Simulation summary

intermetallic TiMo3 (Fm-3m); MACE-MPA-0 (machine-learned potential); unit cell volume (16 atoms) 253.0 Å³; volume per atom 15.81 Å³
barium manganese ruthenium oxide Ba2MnRuO6 (C2/m); r2SCAN; unit cell volume (60 atoms) 796.2 Å³
titanium carbide Ti8C5 (R-3m); PET-OMat-S (machine-learned potential); unit cell volume (hexagonal axes, 39 atoms) 485.2 Å³
Ti3AlC2 (P63/mmc); PBE; unit cell volume (12 atoms) 153.5 Å³
nickel zirconium silicide Ni2ZrSi (P63/mmc); r2SCAN; unit cell volume (8 atoms) 109.8 Å³
copper silver gallium selenide CuAgGa2Se4 (I-4); PBEsol; unit cell volume (16 atoms) 369.0 Å³
baryte (BaSO4); MS2; unit cell volume 348.5 Å³; number of atoms in the cell 24; volume per atom 14.52 Å³
intermetallic MoIr3 (P63/mmc); r2SCAN; unit cell volume 115.1 Å³; number of formula units Z 2
intermetallic ScPd6Al (Fm-3m); r2SCAN; unit cell volume (32 atoms) 482.6 Å³
SrBiFeSnO6 (R3); PET-OMat-S (machine-learned potential) (remark: not the ground state); unit cell volume (hexagonal axes, Z = 3) 401.2 Å³
platinum nickel silicide PtNiSi (I-4m2); PBEsol; unit cell volume (6 atoms) 82.85 Å³; volume per atom 13.81 Å³
TiNbCAs (P-3m1); r2SCAN+D3(BJ)-ATM; unit cell volume 109.6 Å³; number of formula units Z 2
MgNi3Fe5Cr3O16 (Cm); r2SCAN; unit cell volume 569.5 Å³; number of formula units Z 2
PtCu2Al (Pmm2); SCAN+rVV10; unit cell volume 50.60 Å³; number of formula units Z 1; volume per atom 12.65 Å³
SrMgCdSbBi (Cm); r2SCAN; unit cell volume (Z = 2) 313.6 Å³
ruthenium iridium nickel silicide RuIr3Ni2Si3 (P3m1); r2SCAN; unit cell volume (9 atoms) 128.1 Å³
MgSnSi2O7 (C2); PBEsol; unit cell volume (22 atoms) 248.9 Å³
GeSi7 (Pm); MACE-MPA-0 (machine-learned potential); unit cell volume 332.1 Å³; number of formula units Z 2
Mn2TeI2 (P-3m1); r2SCAN+rVV10; unit cell volume 176.9 Å³; number of formula units Z 1; volume per atom 35.38 Å³
KZr2O2N (R-3m); r2SCAN; unit cell volume (hexagonal axes, Z = 6) 483.5 Å³; volume per atom 13.43 Å³
HfSi (Cmcm); PET-MAD-S 1.6 (machine-learned potential) (remark: doubtful: it relaxed to a cell whose proportions differ from the given one's by over 8%); unit cell volume (8 atoms) 155.2 Å³
TaNiP (Pnma); PBEsol; unit cell volume (12 atoms) 151.4 Å³
intermetallic TaMn12 (Fmm2); r2SCAN; unit cell volume (52 atoms) 718.6 Å³
Li5NiN2 (P6/mmm); r2SCAN; unit cell volume (Z = 1) 86.40 Å³; volume per atom 10.80 Å³
SrCoTeO2 (P4/mmm); PET-OMat-S (machine-learned potential); unit cell volume 93.88 Å³; number of formula units Z 1; volume per atom 18.77 Å³
Co3InN (Pm-3m); r2SCAN (remark: doubtful); unit cell volume (Z = 1) 55.79 Å³; volume per atom 11.16 Å³
Sn3SSe5 (R3); rVV10; unit cell volume (hexagonal axes) 714.6 Å³; number of atoms in the cell 27
strontium palladium germanide Sr2Pd6Ge (C2/m); r2SCAN; unit cell volume 343.4 Å³; number of atoms in the cell 18; volume per atom 19.08 Å³
intermetallic Sc3Ir2Sn3 (P-62m); r2SCAN; unit cell volume (Z = 1) 158.3 Å³; volume per atom 19.79 Å³
LiZnPO4 (I-4); MACE-MPA-0 (machine-learned potential); unit cell volume (Z = 2) 174.3 Å³
RbAcO2 (P63/mmc); HSE06; unit cell volume (8 atoms) 171.0 Å³
CaAgTeCl (R-3m); PET-OMat-S+D3(BJ) (machine-learned potential); unit cell volume (hexagonal axes, 24 atoms) 620.2 Å³